Computed values

ThNa2K2O4 (space group C2/m) by DFT (r2SCAN) → volume of the unit cell (Z = 2) 334.4 Å³
rocksalt YAs by PET-OMAD-S (machine-learned potential) → volume of the unit cell 190.0 Å³, number of atoms in the cell 8, volume per atom 23.76 Å³
In2Mg4Sr3 (space group C2/m) by DFT (r2SCAN) → unit cell volume 563.9 Å³, number of atoms in the cell 18
VPd3 (space group Pm-3m) by DFT-PBEsol → unit cell volume (Z = 1) 56.51 Å³
Ta4CN3 (space group Cmmm) by SevenNet-0 (machine-learned potential) → unit cell volume (Z = 2) 175.7 Å³, volume per atom 10.98 Å³
PdCrW2N (space group P4/mmm) by MACE-MPA-0 (machine-learned potential) → unit-cell volume 65.37 Å³, number of atoms in the cell 5
CrSrO2 (space group P4/mmm) by DFT (r2SCAN) (remark: not the ground state; doubtful) → unit-cell volume (Z = 1) 55.84 Å³
Sr2LuBiO6 (space group Fm-3m) by r2SCAN+D3(BJ) → unit cell volume 590.0 Å³, number of formula units Z 4
RhAuBi4 (space group C2/c) by r2SCAN+rVV10 → unit cell volume 630.0 Å³, number of formula units Z 4, volume per atom 26.25 Å³
MnNi2 (space group P-3m1) by PET-OMat-S (machine-learned potential) → volume of the conventional unit cell 32.26 Å³, number of atoms in the cell 3, volume per atom 10.75 Å³
W4N3 (space group I4/mmm) by DFT (r2SCAN) → cell volume 156.2 Å³, number of formula units Z 2
NbCs3O4 (space group Imm2) by r2SCAN+rVV10 → cell volume (16 atoms) 401.3 Å³